At the r2SCAN+rVV10 level, tetragonal In₅LiRh₄ (space group P4/m) shows a magnetic moment of 0.00 μB/formula unit.